First-principles data

| Formula | Symmetry | Theory | Unit cell volume (hexagonal axes) [Å³] | Number of atoms in the cell | Volume per atom [Å³] |
|---|---|---|---|---|---|
| scandium indium gallium nitride (ScIn2GaN4) | R-3m, No. 166 | SevenNet-l3i5+D3(BJ) (machine-learned potential) | 279.3 | 24 | 11.64 |